First-principles data

Within PBEsol+DMFT, Mo2Co3Ag2 (R3m) is found to have an electronic heat capacity coefficient γ of 57.127 mJ/(mol K²).

TiAu5 (P-62m) (on the lattice of ScAu5) was studied in PBEsol+DMFT, where its electronic heat capacity coefficient γ equals 15.792 mJ/(mol K²).

Within PBEsol+DMFT, AlIrCoTi (P4_222) (on the lattice of TiCoNiAl) is found to have an electronic heat capacity coefficient γ of 14.092 mJ/(mol K²).

Within PBEsol+DMFT, CrMo2VO6 (R3) is found to have an electronic heat capacity coefficient γ of 15.61 mJ/(mol K²).

Within r2SCAN+rVV10, Bi2O5Te (Aem2) is found to have a vibrational entropy (50 K) of 32.0 J/(mol K), a vibrational entropy (100 K) of 83.2 J/(mol K), a vibrational entropy (200 K) of 165.6 J/(mol K), a vibrational entropy (298 K) of 227.2 J/(mol K), a vibrational entropy (600 K) of 352.0 J/(mol K) and a vibrational entropy (1000 K) of 450.4 J/(mol K).

RhNb8 (I4/mmm) was studied in PBEsol+DMFT, where its electronic heat capacity coefficient γ equals 20.412 mJ/(mol K²).

Bi4Rh5Sr2 (Fmmm) was studied in r2SCAN meta-GGA, where its energy above hull equals 112 meV/atom, its cohesive energy equals 3.96 eV/atom, its states at Fermi level equals 0.51 per eV per atom, its unenhanced Sommerfeld coefficient equals 13.3 mJ/(mol K²), its density equals 9.66 g/cm³ and its formation energy with spin-orbit coupling equals -0.286 eV/atom.

Within r2SCAN+rVV10, SnCdP2 chalcopyrite is found to have a volume at 300 K of 25.37 Å³/atom, a density at 300 K of 4.80 g/cm³, a static bulk modulus of 68 GPa, a bulk modulus at 0 K of 66 GPa, a bulk modulus at 300 K of 66 GPa and a heat capacity at constant pressure at 300 K of 90.8 J/(mol K). Experiment gives it a density of 4.853 g/cm³ (chalcopyrite, X-ray).

Within r2SCAN meta-GGA, Zn5AuPd2 (I4/mmm) is found to have an energy above hull of 36 meV/atom, a cohesive energy of 2.73 eV/atom, a states at Fermi level of 0.29 per eV per atom, an unenhanced Sommerfeld coefficient of 5.52 mJ/(mol K²), a density of 10.56 g/cm³ and a formation energy with spin-orbit coupling of -0.363 eV/atom.

the (11-20) NiBa2P surface (R3m) (6.1 Å film) was studied in PBEsol+DMFT, where its electronic heat capacity coefficient γ equals 8.296 mJ/(mol K²).

Within r2SCAN+rVV10, ordered Hg0.5Cd0.5Te (R3m) is found to have a vibrational entropy (50 K) of 26.8 J/(mol K), a vibrational entropy (100 K) of 51.8 J/(mol K), a vibrational entropy (200 K) of 83.2 J/(mol K), a vibrational entropy (298 K) of 102.4 J/(mol K), a vibrational entropy (600 K) of 136.8 J/(mol K) and a vibrational entropy (1000 K) of 162.2 J/(mol K).

amorphous Ge19Sn5Se76 was studied in r2SCAN+rVV10 (remark: a learned potential made the glass), where its vibrational entropy at 300 K equals 4.98 k_B per atom and its zero-point energy equals 27.2 meV/atom.

Au5Cu4V (P4/mmm) was studied in r2SCAN meta-GGA, where its energy above hull equals 16 meV/atom, its cohesive energy equals 3.81 eV/atom, its states at Fermi level equals 0.37 per eV per atom, its unenhanced Sommerfeld coefficient equals 8.8 mJ/(mol K²), its density equals 14.44 g/cm³ and its formation energy with spin-orbit coupling equals -0.086 eV/atom.

Within r2SCAN+rVV10, harmonic, BiSbS3 (Pnma) is found to have a ratio of the lowest phonon gap's upper edge to its lower (1 if there is no gap) by r2SCAN of 1.04, a zero-point energy by r2SCAN of 30.3 meV per atom and a vibrational entropy at 298 K by r2SCAN of 185.0 J/(mol K).

Within r2SCAN meta-GGA, gamma-ZrH (P4_2/mmc) is found to have an energy above hull of 0.0 meV/atom, a cohesive energy of 4.50 eV/atom, a states at Fermi level of 0.43 per eV per atom, an unenhanced Sommerfeld coefficient of 2.04 mJ/(mol K²) and a density of 5.84 g/cm³.

In0.65Hf0.24Zr0.11Ox glass was studied in r2SCAN+rVV10 (remark: a learned potential made the glass), where its vibrational entropy at 300 K equals 2.62 k_B per atom and its zero-point energy equals 62.3 meV/atom.